Computed values

[BEEF-vdW] LaIr3Ni2 [P6/mmm]: electronic DOS in a window of about ±0.4 eV centered on the Fermi energy = 0.926 states/eV per atom
[HSE06 hybrid DFT] Ir4Zn3Si [I4/mmm], In substituting for Zn (14-fold site), 1 in 12: electronic DOS in a window of about ±0.4 eV centered on the Fermi energy = 0.191 states/eV per atom
[r2SCAN meta-GGA] PdNi7Ge4 [Pm], substitutional iron impurity at the nickel site (Fe_{Ni}) (site 2 of 7), 1-in-14 replacement: electronic DOS in a window of about ±0.4 eV centered on the Fermi energy = 0.473 states/eV per atom
[r²SCAN+rVV10] Pt2Cu3Ni3 [Fmmm]: electronic DOS in a window of about ±0.4 eV centered on the Fermi energy = 0.984 states/eV per atom, spin polarization around the Fermi energy = -47.00 %, maximum atom-resolved spin moment = 0.730 μ_B, mixing energy relative to PtNi3 and PtCu3 in the Pm-3m structure = 57.56 meV atom⁻¹
[DFT-LDA] Mg4Mn4SnSi2Ge [I4mm]: electronic DOS in a window of about ±0.4 eV centered on the Fermi energy = 0.604 states/eV per atom, spin polarization around the Fermi energy = -8.73 %, maximum atom-resolved spin moment = 1.684 μ_B
[DFT-LDA] ZrTiTa2N4 [Pmm2], substitutional lead impurity at the titanium site (Pb_{Ti}), 1-in-4 replacement: electronic DOS in a window of about ±0.4 eV centered on the Fermi energy = 0.369 states/eV per atom
[optB88-vdW] TiV3C2P2 [P3m1]: electronic DOS in a window of about ±0.4 eV centered on the Fermi energy = 0.403 states/eV per atom
[HSE06+D3(BJ)] ZrW2MoSe3S5 [Pm] (remark: doubtful: the average over energy may be far from the value at the Fermi level itself, and can even change the other way): electronic DOS in a window of about ±0.4 eV centered on the Fermi energy = 0.156 states/eV per atom
[HSE06 hybrid DFT] CaHf4S8 [R-3m], neutral sulfur vacancy (V_{S}) (3-fold site), periodic cell with 26 atoms: electronic DOS in a window of about ±0.4 eV centered on the Fermi energy = 0.328 states/eV per atom
[SCAN+rVV10] NbSn2PtSe8 [P2/m]: electronic DOS in a window of about ±0.4 eV centered on the Fermi energy = 0.306 states/eV per atom
[DFT (PBEsol)] Ta2Ru6AlZn3 [I4mm]: electronic DOS in a window of about ±0.4 eV centered on the Fermi energy = 0.685 states/eV per atom, Voigt–Reuss–Hill shear modulus = 102.7 GPa, Young's modulus E in the Hill approximation = 268.4 GPa, maximum zone-centre vibrational frequency of the computational cell = 319.7 cm-1, mixing energy relative to TaRu3Al2 and TaRu3Zn2 in the P4/mmm structure = 5.922 meV atom⁻¹, ν (Hill average) = 0.307
[HSE06 hybrid DFT] IrRhPt10 [C2/m], +4.5% biaxial strain in the (001) plane: electronic DOS in a window of about ±0.4 eV centered on the Fermi energy = 1.069 states/eV per atom, mean in-plane stress σ∥ (positive = tensile) = 5.221 GPa
[r2SCAN meta-GGA] Ag12In3Bi [Im-3m], uniaxial [001] strain of -3.6%, laterally clamped (remark: doubtful: the k-mesh, or the interpolation on it, may be too coarse): electronic DOS in a window of about ±0.4 eV centered on the Fermi energy = 0.285 states/eV per atom
[r2SCAN meta-GGA] Au2In3Sb [P-4m2], Pb substituting for In (site 3 of 3), 8.33% Pb: electronic DOS in a window of about ±0.4 eV centered on the Fermi energy = 0.345 states/eV per atom
[TM] TiCo2Rh [P4/mmm]: electronic DOS in a window of about ±0.4 eV centered on the Fermi energy = 1.161 states/eV per atom
[r²SCAN+D3(BJ)] 1T-silicon ditelluride [P-3m1], substitutional iodine impurity at the tellurium site (I_{Te}), 1-in-36 replacement (remark: doubtful): electronic DOS in a window of about ±0.4 eV centered on the Fermi energy = 0.333 states/eV per atom
[HSE06 hybrid DFT] MgPd14In [P4/mmm], neutral B interstitial, 32-atom cell: electronic DOS in a window of about ±0.4 eV centered on the Fermi energy = 0.687 states/eV per atom
[DFT (PBEsol)] Ca2MnPd9 [P4/mmm]: electronic DOS in a window of about ±0.4 eV centered on the Fermi energy = 0.824 states/eV per atom, spin polarization around the Fermi energy = -0.24 %, maximum atom-resolved spin moment = 3.864 μ_B
[MS-PBEl] MgLa2Sn9 [P4/mmm], neutral magnesium antisite on the lanthanum site (Mg_{La}), periodic cell with 24 atoms: electronic DOS in a window of about ±0.4 eV centered on the Fermi energy = 0.481 states/eV per atom
[r²SCAN+rVV10] MgZr12Al3 [P4/mmm], In substituting for Al (site 2 of 2), 1 in 6: electronic DOS in a window of about ±0.4 eV centered on the Fermi energy = 0.850 states/eV per atom
[HSE06 hybrid DFT] RhCoAl2 [Fm-3m]: electronic DOS in a window of about ±0.4 eV centered on the Fermi energy = 0.221 states/eV per atom
[optB88-vdW] Ca2IrSn8 [P4/mmm], Sr substituting for Ca, 1 in 8: electronic DOS in a window of about ±0.4 eV centered on the Fermi energy = 0.404 states/eV per atom
[HSE06 hybrid DFT] Y3GaN [R-3m], substitutional aluminum impurity at the gallium site (Al_{Ga}), 1-in-7 replacement: electronic DOS in a window of about ±0.4 eV centered on the Fermi energy = 0.331 states/eV per atom
[mTASK] CrAg5 [C2/m]: electronic DOS in a window of about ±0.4 eV centered on the Fermi energy = 0.259 states/eV per atom, maximum atom-resolved spin moment = 4.295 μ_B
[HSE06 hybrid DFT] CaMg3Bi3 [R-3], neutral oxygen interstitial defect (O_{i}), periodic cell with 28 atoms: electronic DOS in a window of about ±0.4 eV centered on the Fermi energy = 0.253 states/eV per atom
[r2SCAN meta-GGA] CaPt3P [I4mm]: electronic DOS in a window of about ±0.4 eV centered on the Fermi energy = 0.473 states/eV per atom
[r2SCAN meta-GGA] Sc3Co2Ga [P4/mmm], ferromagnetic order: electronic DOS in a window of about ±0.4 eV centered on the Fermi energy = 0.393 states/eV per atom, spin polarization around the Fermi energy = 26.62 %, maximum atom-resolved spin moment = 1.253 μ_B
[HSE06 hybrid DFT] Nb3Co4Ag [C2/m]: electronic DOS in a window of about ±0.4 eV centered on the Fermi energy = 0.447 states/eV per atom, spin polarization around the Fermi energy = 24.72 %, maximum atom-resolved spin moment = 1.658 μ_B
[DFT (PBEsol)] Zr4RhCu [Cmmm]: electronic DOS in a window of about ±0.4 eV centered on the Fermi energy = 0.660 states/eV per atom
[SOGGA] Y8C3NS4 [R-3m], neutral sulfur vacancy (V_{S}) (site 2 of 2), periodic cell with 32 atoms: electronic DOS in a window of about ±0.4 eV centered on the Fermi energy = 0.242 states/eV per atom
[rVV10] CoPt2Al4 [R-3m], neutral platinum vacancy (V_{Pt}), periodic cell with 28 atoms: electronic DOS in a window of about ±0.4 eV centered on the Fermi energy = 0.283 states/eV per atom
[HISS] HfNbNiSi2 [C2/m], substitutional manganese impurity at the nickel site (Mn_{Ni}), 1-in-6 replacement: electronic DOS in a window of about ±0.4 eV centered on the Fermi energy = 0.320 states/eV per atom